* PtSn$_{2}$ (111) (Fm$\bar{3}$m)/magnesium (0001) (P6$_{3}$/mmc) junction: r2SCAN+rVV10 ideal work of separation 1.14 J m⁻², closest atomic contact across the interface 2.78 Å, contact potential 0.45 eV
* Bi$_{2}$Te$_{3}$ (R$\bar{3}$c, No. 167): r2SCAN shifted to the HSE06 gap with spin–orbit coupling calculated offset of the absorption onset above the band gap 0.09 eV, direct absorption onset at α = 10 μm⁻¹ 1.03 eV, linear absorption coefficient (direct transitions, 589 nm) 77 per μm, ideal solar conversion efficiency of a 0.5 micron thick PV cell without phonon-assisted absorption 11.4 %
* adamite (Zn$_{2}$(AsO$_{4}$)(OH)): r²SCAN Zn-projected mean phonon frequency 172 cm-1, H-projected mean phonon frequency 1697 cm-1, As-projected mean phonon frequency 332 cm-1, O-projected mean phonon frequency 454 cm-1
* Nb$_{3}$W$_{2}$Mo (Cmmm, No. 65): r²SCAN volume 16.8 A^3/atom
* EuCr$_{2}$(P$_{2}$O$_{7}$)$_{2}$ (P$\bar{1}$, No. 2): HSE calculated band gap E$_{g}$ 1.92 eV
* C12H11NO3 (P-1): r2SCAN+rVV10 VB1–VB2 splitting 0.12 eV
* Ca$_{3}$AgAl$_{3}$Sn$_{2}$ (P$\bar{6}$2m, No. 189): r²SCAN average Ca Bader charge 1.34 e, average Ag Bader charge -1.58 e, average Al Bader charge 0.39 e, average Sn Bader charge -1.81 e
* Y2Au7Al12 (P-3): r²SCAN 4d-projected local density of states at the Fermi level per eV per yttrium atom 0.54, 5d-projected local density of states at the Fermi level per eV per gold atom 0.056, 3p-projected local density of states at the Fermi level per eV per aluminum atom 0.26
* K$_{2}$ThTeO$_{6}$ (Fm$\bar{3}$m, No. 225): r²SCAN principal EFG component V$_{zz}$ at the K site 0.00 ×10²¹ V/m², principal EFG component V$_{zz}$ at the Th site 0.00 ×10²¹ V/m², principal EFG component V$_{zz}$ at the Te site 0.00 ×10²¹ V/m², principal EFG component V$_{zz}$ at the O site 10.6 ×10²¹ V/m², asymmetry parameter η of the O EFG tensor 0.00, magnitude of C$_{Q}$(O) 6.54 MHz
* fluornatrocoulsellite (Na$_{3}$CaMg$_{3}$AlF$_{14}$), temperature: 300 K: r²SCAN κ$_{L}$ 2.1 W/(m·K), κ$_{L}$ (isotopically pure) 2.1 W/(m·K), lattice thermal conductivity of a polycrystal with 100 nm grains 1.9 W/(m·K), phononic thermal diffusivity 0.72 mm²/s, ρc_v 2.91 MJ/(m³ K), mode-heat-capacity-weighted average anharmonic linewidth as a percentage of frequency 7.8
* eta-TiNi$_{3}$ (P6$_{3}$/mmc, No. 194): vdW-DF3-opt2 formation energy per atom -0.52 eV per atom; vs measured: formation enthalpy -140.16 kJ/mol (298 K)
* CdInF$_{5}$ (C2/c, No. 15): r²SCAN average electron effective mass 0.46 mₑ
* SrMg$_{2}$In (Cmcm, No. 63): r²SCAN Drude plasma energy ħΩ_p 3.52 eV, RMS Fermi velocity 4.90 ×10⁵ m/s, resistivity–mean free path product (ρλ) 20.9 ×10⁻¹⁶ Ω m², lowest plasma frequency ω$_{p}$ 3.02 eV, ω$_{p}$,max 3.94 eV, electrical resistivity times electron mean free path (ρ·λ) for transport along the best axis 16.5 ×10⁻¹⁶ Ω m²
* Ba$_{2}$PbBiO$_{6}$ (R$\bar{3}$, No. 148): r2SCAN+rVV10 lowest plasma energy ħω_p over all polarisations 3.42 eV, middle principal plasma frequency normalised by the highest 0.97, fraction of incident solar radiation absorbed by a flat surface 66 %, visible light transmittance of a film 200 nm thick 31 %, −ε$_{1}$/ε$_{2}$ at 555 nm 0.00, reflectivity R(λ = 555 nm) 10 %
* K3Bi3SnO8 (R-3m): r2SCAN shifted to the HSE06 gap with spin–orbit coupling refractive index extrapolated to infinite wavelength 2.17, electronic contribution to the dielectric constant 4.72, 589 nm refractive index 2.30, static electronic birefringence 0.233, Δn at 589 nm 0.269, direct absorption onset at α = 1 μm⁻¹ 3.04 eV
* Y8Ge3PSe3 (R-3m): r2SCAN+rVV10 volume 25.7 A^3/atom